Formula  Symmetry  Case  Theory  Remark  Result
CuAsN<sub>2</sub>  I-42d, #122  -  PET-OMAD-S (machine-learned potential)  without LO-TO splitting  maximum zone-center phonon frequency (no LO-TO splitting) 694 cm-1
VCaSi<sub>2</sub>O<sub>6</sub>  C2/c, #15  -  r2SCAN+U  -  elastic modulus c<sub>46</sub> -7.4 GPa
Ga4As3P  P-43m  at 600 K  r²SCAN  -  third- to second-order force ratio F<sub>3</sub>/F<sub>2</sub> in percent at classical thermal displacements 22; Γ<sub>4ph</sub> as a percentage of Γ<sub>total</sub> for heat-carrying phonons 16; off-diagonal contribution to lattice thermal conductivity in percent 2
Ir<sub>4</sub>La<sub>3</sub>Si<sub>4</sub>  Immm, #71  -  r²SCAN  -  Si 3p orbital occupancy per atom 2.8; E<sub>F</sub>-referenced center of mass of the occupied Si 3p partial DOS -3.71 eV